Computed values

Compound	Symmetry	Functional	Remark	Result
SrMgAu2Ga	I-4m2	DFT-r2SCAN	-	unit cell volume (10 atoms) 224.3 Å³; volume per atom 22.43 Å³
NbS2	R-3m	GFN1-xTB (tight binding)	-	unit cell volume (hexagonal axes, 9 atoms) 144.6 Å³
ScNb4MoB12	P6/mmm	DFT-r2SCAN	-	unit cell volume 166.3 Å³; number of formula units Z 1
FeC2N2Se2	C2/m	r2SCAN+rVV10	not the ground state	unit cell volume 253.1 Å³; number of atoms in the cell 14; volume per atom 18.08 Å³
BaPBiO6	P312	DFT-PBEsol	-	unit cell volume (9 atoms) 130.6 Å³
TiP2S6	R3	r2SCAN+rVV10	-	unit cell volume (hexagonal axes, Z = 3) 595.6 Å³
Ti12GeW2O32	C2	r2SCAN+rVV10	-	unit cell volume 1073 Å³; number of formula units Z 2
RhPt3	Pm-3m	r2SCAN+D3(BJ)-ATM	-	unit cell volume (4 atoms) 59.24 Å³